First-principles data

Within HSE06, Nd2Ga2Se [R-3m, No. 166] is found to have a volume of the unit cell (hexagonal axes, 15 atoms) of 362.9 Å³.
FeNi6Cu [P4/mmm, No. 123] was studied in r²SCAN, where its unit-cell volume equals 86.06 Å³ and its number of formula units Z equals 1.
Ti3MoSi3Ge [Pmm2, No. 25] was studied in r²SCAN, where its cell volume (8 atoms) equals 118.3 Å³.
HfAs [Fm-3m] was studied in r²SCAN, where its volume of the unit cell (8 atoms) equals 157.4 Å³ and its volume per atom equals 19.67 Å³.
CsIBr2 [R-3m, No. 166] was studied in r²SCAN, where its unit cell volume (hexagonal axes) equals 488.9 Å³ and its number of atoms in the cell equals 12.
LuScAl2O6 [R3, No. 146] was studied in MACE-MPA-0 (machine-learned potential), where its unit-cell volume (hexagonal axes) equals 305.9 Å³ and its number of formula units Z equals 3.
KYP4O12 [P21, No. 4] was studied in r²SCAN, where its volume of the unit cell equals 473.0 Å³ and its number of atoms in the cell equals 36.
Sn3Si [R3m, No. 160] was studied in PBEsol, where its volume of the unit cell (hexagonal axes, 12 atoms) equals 371.9 Å³.